First-principles data

UMgRu$_2$ in Fm-3m, No. 225 was studied in GGA-PBE, where its magnetic moment per formula unit equals 1.2 μB.

BaCeO$_3$ in R-3, No. 148 was studied in GGA-PBE, where its magnetic moment per formula unit equals 0.00 μB.

BiHfTaS6 in R3 was studied in r2SCAN+rVV10, where its magnetic moment per formula unit equals 0.00 μB.

LiSH in R3m, No. 160 was studied in r2SCAN+rVV10, where its magnetic moment per formula unit equals 0.00 μB.

BaSbO2Cl in Cmcm was studied in r2SCAN+rVV10, where its magnetic moment per formula unit equals 0.00 μB.

Within r²SCAN, W$_3$MoGe in P4/nmm, No. 129 is found to have a magnetic moment per formula unit of 0.00 μB.

Al$_2$V$_2$S$_5$ in R-3m, No. 166 was studied in r2SCAN+rVV10, where its magnetic moment per formula unit equals 0.00 μB.

HeSi in Fd-3m was studied in r²SCAN, where its magnetic moment per formula unit equals 0.00 μB.

Within r²SCAN, WTiV$_2$O$_8$ in Pm, No. 6 (remark: another spin order may be lower) is found to have a magnetic moment per formula unit of 3.42 μB.

LiSbS$_2$ in P-3m1, No. 164 was studied in r2SCAN+rVV10, where its magnetic moment per formula unit equals 0.00 μB.

CrRu in Pm-3m was studied in BEEF-vdW (remark: other calculations of this phase find no net moment), where its magnetic moment per formula unit equals 2.00 μB.

Tl$_2$AgCuS$_2$ in P2/m, No. 10 was studied in optB86b-vdW, where its magnetic moment per formula unit equals 0.00 μB.